Computed values

Formula & Space group & Theory & Result \\
\hline
AgGaTe$_2$ (silver gallium telluride) & P-4m2 & PET-OMat-S (machine-learned potential) & cell volume (Z = 1) 127.2 Å³; volume per atom 31.80 Å³ \\
Fe2Al5 & C2/m & DFT-r2SCAN & cell volume 200.6 Å³; number of atoms in the cell 14 \\
Ge5 Sn3 & Cm & GFN1-xTB (tight binding) & cell volume 434.9 Å³; number of atoms in the cell 16 \\
Y$_3$CHSe$_2$ & P6$_3$/mmc & DFT-r2SCAN & cell volume (Z = 2) 262.1 Å³ \\
Cu2AlGaSe4 & I-4 & PET-OMAD-S (machine-learned potential) & cell volume 342.2 Å³; number of formula units Z 2 \\
Cu1 Hf1 Zr1 & I4mm & DFT-r2SCAN & cell volume (Z = 2) 113.6 Å³ \\
Mo1 O2 Sn1 & P2/c & r2SCAN+U & cell volume (8 atoms) 121.4 Å³ \\
Al5 Cr1 & P6$_3$22 & DFT-PBE & cell volume 176.9 Å³; number of formula units Z 2 \\
AuI & P63mc & MACE-MPA-0+D3(BJ) (machine-learned potential) & cell volume (4 atoms) 131.9 Å³ \\
Au2 Br3 I3 K2 & Fmm2 & SevenNet-0 (machine-learned potential) & cell volume 1537 Å³; number of formula units Z 4 \\
ZrGeSeTe3 & Cmc21 & rVV10 & cell volume (Z = 4) 721.7 Å³ \\
C2 N4 Nb3 Ta3 & P-3m1 & rSCAN & cell volume 129.7 Å³; number of formula units Z 1 \\
Co3 Ge1 Sc2 & P6$_3$/mmc & DFT-HSE06 & cell volume 163.9 Å³; number of atoms in the cell 12 \\
Ge1 Hg1 Te4 Zn1 & I-4 & r2SCAN+rVV10 & cell volume (14 atoms) 449.4 Å³ \\
SnGe3Te4 & Cm & DFT-r2SCAN & cell volume 467.6 Å³; number of formula units Z 2 \\
Ge20 Si3 & Pm-3n & DFT-r2SCAN & cell volume 1163 Å³; number of formula units Z 2; volume per atom 25.28 Å³ \\